Calculated properties

Crystal; Symmetry; observed; Method; Result
LaIn5Al; P4/mmm, tetragonal; -; r2SCAN; "energy above hull 54 meV/atom; cohesive energy 3.08 eV/atom; states at Fermi level 0.44 per eV per atom; unenhanced Sommerfeld coefficient 7.28 mJ/(mol K²); density 6.67 g/cm³"
Ag8Zn3Ga2; C2/m, monoclinic; -; r2SCAN; "energy above hull 81 meV/atom; cohesive energy 2.50 eV/atom; states at Fermi level 0.26 per eV per atom; unenhanced Sommerfeld coefficient 8.1 mJ/(mol K²); density 8.81 g/cm³"
MgBe2S3; Cc, monoclinic; -; r2SCAN; "lowest optical phonon at the zone centre (negative if imaginary) 122.2 cm⁻¹; mean linear thermal expansion coefficient at 300 K 6.120 10⁻⁶/K; mean Grüneisen parameter at 300 K 0.781; heat capacity at constant pressure at 300 K 118.50 J/(mol K); entropy at 298.15 K 110.34 J/(mol K)"
Sr8PdPtAu2; P2/m, monoclinic; -; r2SCAN; "energy above hull 9 meV/atom; cohesive energy 3.17 eV/atom; states at Fermi level 0.48 per eV per atom; unenhanced Sommerfeld coefficient 13.7 mJ/(mol K²); density 4.83 g/cm³; formation energy with spin-orbit coupling -0.571 eV/atom"
K2PdP2; Cmcm, orthorhombic; -; r²SCAN+rVV10; "isochoric heat capacity (50 K) 46.0 J/(mol K); isochoric heat capacity (100 K) 82.0 J/(mol K); isochoric heat capacity (200 K) 108.0 J/(mol K); isochoric heat capacity (298 K) 116.0 J/(mol K); isochoric heat capacity (600 K) 122.5 J/(mol K); isochoric heat capacity (1000 K) 124.0 J/(mol K)"
skutterudite PrRu4As12; -; Sommerfeld coefficient 70 mJ/(mol K²) (filled skutterudite, single crystal, approximate, from normal-state C/T vs T^2 fit, specific heat); r2SCAN; "energy above hull 1 meV/atom; states at Fermi level 0.39 per eV per atom; unenhanced Sommerfeld coefficient 15.6 mJ/(mol K²); density 7.70 g/cm³"
ZnMoTeO6; P21212; -; r²SCAN+rVV10; "isochoric heat capacity (50 K) 35.1 J/(mol K); isochoric heat capacity (100 K) 83.7 J/(mol K); isochoric heat capacity (200 K) 141.3 J/(mol K); isochoric heat capacity (298 K) 171.0 J/(mol K); isochoric heat capacity (600 K) 206.1 J/(mol K); isochoric heat capacity (1000 K) 216.9 J/(mol K)"
Y3AsS2; P-3m1, trigonal; -; r2SCAN; "energy above hull 9 meV/atom; cohesive energy 5.65 eV/atom; states at Fermi level 0.35 per eV per atom; unenhanced Sommerfeld coefficient 4.98 mJ/(mol K²); density 5.04 g/cm³"